First-principles data

| compound | space group | system | method | remark | formation energy (E_F = E_g/2) [eV] |
|---|---|---|---|---|---|
| C₁₆H₈F₄N₂S₂ | P2₁/c, #14 | Cl_F defect, Wyckoff 4e, x = 0.17, y = 0.05, z = 0.11, equilibrated with the competing phases the compound would decompose into | r²SCAN+rVV10 with HSE06 band edges | - | 0.26 |
| BiBO₃ (bismuth orthoborate) | P2₁/c, #14 | Sn_Bi defect, at the allowed chemical potentials that minimize its formation energy | r²SCAN with HSE06 band edges | - | 1.56 |
| defect chalcopyrite zinc thiogallate | I4̄, #82 | S_Ga defect, Wyckoff 2c, x = 0, y = 0.5, z = 0.25, in the chemical potential limit that most favors the defect | r²SCAN with HSE06 band edges | further charges may be stable | 2.60 |
| Ag2HgSnSe4 | Pmn21 | Ag on Hg's site, in the growth that favours it most | r²SCAN+rVV10 with HSE06 band edges | - | 0.37 |
| Hf₃N₂O₃ | Cmcm, #63 | V_Hf defect, Wyckoff 4c, x = 0, y = 0.19, z = 0.25, in the chemical potential limit that most favors the defect | r²SCAN with HSE06 band edges | - | 6.68 |
| Bi₂O₂Se₃Sr₂ | C2/m, #12 | Sn_Bi defect, at the allowed chemical potentials that minimize its formation energy | r²SCAN with HSE06 band edges | further charges may be stable | 0.75 |
| zinc blende magnesium selenide | F4̄3m, #216 | Liᵢ defect, at the allowed chemical potentials that minimize its formation energy | r²SCAN+rVV10 with HSE06 band edges | - | -0.49 |
| C₇H₇LiO₄ | P2₁/c, #14 | Cl_O defect, Wyckoff 4e, x = 0.07, y = 0.14, z = 0.79, equilibrated with the competing phases the compound would decompose into | r²SCAN+rVV10 with HSE06 band edges | further charges may be stable | 2.06 |